ScAgZn4 (space group P6/mmm) | DFT-r2SCAN | field gradient Vzz (Sc) -2.31 ×10²¹ V/m² | field gradient's asymmetry (Sc) 0.00 | quadrupole coupling size (Sc) 12.3 MHz | highest NQR line (Sc) 2.63 MHz | field gradient Vzz (Ag) -4.42 ×10²¹ V/m² | field gradient's asymmetry (Ag) 0.00
K2UO2F4 (space group C2/m) | DFT-r2SCAN | field gradient Vzz (O) 1.08 ×10²¹ V/m² | field gradient's asymmetry (O) 0.31 | quadrupole coupling size (O) 0.671 MHz | highest NQR line (O) 0.198 MHz | field gradient Vzz (F) -3.29 ×10²¹ V/m² | field gradient's asymmetry (F) 0.97
Ca(BF4)3 (space group P63/m) | DFT-r2SCAN | field gradient Vzz (Ca) -0.47 ×10²¹ V/m² | field gradient's asymmetry (Ca) 0.00 | quadrupole coupling size (Ca) 0.462 MHz | highest NQR line (Ca) 0.099 MHz | field gradient Vzz (B) -0.30 ×10²¹ V/m² | field gradient's asymmetry (B) 0.58
Li2ZnI4 (space group Pnma) | r2SCAN+rVV10 | field gradient Vzz (Zn) -0.76 ×10²¹ V/m² | field gradient's asymmetry (Zn) 0.14 | quadrupole coupling size (Zn) 2.24 MHz | highest NQR line (Zn) 0.669 MHz
NaSO2 (space group P2/c) | DFT-r2SCAN | field gradient Vzz (Na) 1.03 ×10²¹ V/m² | field gradient's asymmetry (Na) 0.86 | quadrupole coupling size (Na) 2.60 MHz | highest NQR line (Na) 1.45 MHz | field gradient Vzz (S) -14.1 ×10²¹ V/m² | field gradient's asymmetry (S) 0.83
BaAlSn3 (space group Cmcm) | DFT-r2SCAN | field gradient Vzz (Ba) -3.70 ×10²¹ V/m² | field gradient's asymmetry (Ba) 0.00 | quadrupole coupling size (Ba) 21.1 MHz | highest NQR line (Ba) 10.6 MHz | field gradient Vzz (Al) -0.61 ×10²¹ V/m² | field gradient's asymmetry (Al) 0.39
Li2VBr2Cl2 (space group Cmmm) | r2SCAN+U | field gradient Vzz (Cl) 2.00 ×10²¹ V/m² | field gradient's asymmetry (Cl) 0.02 | quadrupole coupling size (Cl) 3.94 MHz | highest NQR line (Cl) 1.97 MHz
In6SnBi2 (space group Amm2) | r2SCAN+rVV10 | field gradient Vzz (Sn) 9.61 ×10²¹ V/m² | field gradient's asymmetry (Sn) 0.09 | field gradient Vzz (Bi) 17.0 ×10²¹ V/m² | field gradient's asymmetry (Bi) 0.56 | quadrupole coupling size (Bi) 173 MHz | highest NQR line (Bi) 28.1 MHz
NbO(PO4) (space group P4/n) | DFT-r2SCAN | field gradient Vzz (Nb) 0.87 ×10²¹ V/m² | field gradient's asymmetry (Nb) 0.00 | quadrupole coupling size (Nb) 6.72 MHz | highest NQR line (Nb) 1.12 MHz | field gradient Vzz (P) 1.28 ×10²¹ V/m² | field gradient's asymmetry (P) 0.00
Ti2Pd (space group Cmcm) | DFT-r2SCAN | field gradient Vzz (Pd) -0.65 ×10²¹ V/m² | field gradient's asymmetry (Pd) 0.69 | quadrupole coupling size (Pd) 10.4 MHz | highest NQR line (Pd) 2.89 MHz
FrTlH (space group R-3m) | r2SCAN+rVV10 | field gradient Vzz (Fr) 4.26 ×10²¹ V/m² | field gradient's asymmetry (Fr) 0.00 | field gradient Vzz (Tl) 1.49 ×10²¹ V/m² | field gradient's asymmetry (Tl) 0.00 | field gradient Vzz (H) 0.34 ×10²¹ V/m² | field gradient's asymmetry (H) 0.00
Ti4Ru3Ga (space group P4/mmm) | DFT-r2SCAN | field gradient Vzz (Ga) -1.49 ×10²¹ V/m² | field gradient's asymmetry (Ga) 0.00 | quadrupole coupling size (Ga) 6.14 MHz | highest NQR line (Ga) 3.07 MHz